Computed values

* TlPbCl<sub>3</sub> (space group #62): SCAN+rVV10 theoretical band gap 3.2 eV
* PtCu<sub>4</sub>Au<sub>5</sub> (space group #123): r²SCAN electrons per atom (filled shells, Pt 5d) 9.2, band centre from the Fermi level (filled shells, Pt 5d) -2.56 eV, electrons per atom (filled shells, Cu 3d) 9.8, band centre from the Fermi level (filled shells, Cu 3d) -2.51 eV, electrons per atom (filled shells, Au 5d) 9.7, band centre from the Fermi level (filled shells, Au 5d) -4.71 eV